Simulation summary

Q: What does r2SCAN meta-GGA give for barium iron tantalate (Ba2FeTaO6) (P4/mmm, No. 123) (-0.8% biaxial strain in the (001) plane) (remark: not the ground state)?
A: The strain normal to the (001) plane is 0.803 %.

Task: estimate the r2SCAN meta-GGA result for Au1 Nb1 (P4/mmm, No. 123) (+1% biaxial strain in the (001) plane).
Answer: strain normal to the (001) plane -1.135 %